crystal; space group; functional; result
La2AlRhO6; Fm-3m; r2SCAN meta-GGA; cell volume V (Z = 4) 461.6 Å³
ZrPd6Au; P4/mmm, tetragonal; r2SCAN meta-GGA; "cell volume 126.3 Å³; number of formula units Z 1"
InGa3Sb4; P-43m, cubic; DFT (PBE); unit cell volume (8 atoms) 256.4 Å³
BaLi2Se2; I4/mmm, tetragonal; PET-OMat-S (machine-learned potential); "unit cell volume 234.6 Å³; number of atoms in the cell 10"